First-principles data

Formula  Space group  Theory  Remark  Average electron effective mass [m0]
monoclinic Cl5 Hg1 Ni1  C2/c  r²SCAN+U+rVV10  -  2.40
monoclinic Cu1 Li5 O4  C2/m  LDA+U  -  1.13
monoclinic Pu2 Rb2 S6 Zr1  C2/m  r²SCAN+rVV10  -  34.00
rhombohedral Be1 Mg3 S2 Se2  R3m  DFT-LDA  -  0.24
monoclinic Na3 S1 Se3 Ta1  Cm  HISS  -  0.97
RbAgPtBr6  P312  r²SCAN+rVV10  -  4.50
C11H8BrN3O  P-1  r²SCAN+rVV10  -  6.00
MgCoC4N4Se4  I-4  HSE  -  1.38
monoclinic Hg3 Te4 Tl2  C2/c  r²SCAN+rVV10  -  0.15
monoclinic molybdenum oxide trifluoride (MoOF3)  Cm  r²SCAN+U+rVV10  -  6.60
C5H7Br2ClN2O  P21/c  r²SCAN+rVV10  -  5.30
monoclinic N2 Se2 Sr5  C2/m  MGGAC  -  0.34
monoclinic Pb1 Rb2 Se4 Sn2  C2/m  r²SCAN+rVV10  -  0.38
monoclinic C8H16N2O2  P21/c  r²SCAN+rVV10  -  7.30
orthorhombic C2 Cl4 N3 P1  Cmcm  rVV10  doubtful  3.62
monoclinic ordered Ga0.5Al0.375In0.125As0.75P0.25  Cm  r²SCAN  -  0.18